{"compound": "Fe2Pd4Au3", "space_group": "C2/m", "method": "r2SCAN meta-GGA", "energy above the convex hull [meV per atom]": 68, "E_coh per atom [eV per atom]": 4.08, "DOS at the Fermi level [per eV per atom]": 0.65, "band value of the electronic specific heat coefficient [mJ/(mol K²)]": 13.77, "calculated density [g/cm³]": 13.6, "SOC-corrected formation energy [eV per atom]": -0.084}
{"compound": "ScFe6Ga6", "space_group": "Immm", "method": "r2SCAN meta-GGA", "constant-pressure heat capacity at 300 K [J/(mol K)]": 311, "mass-specific heat capacity at 300 K [kJ/(kg K)]": 0.389, "electronic heat capacity [J/(mol K)]": 4}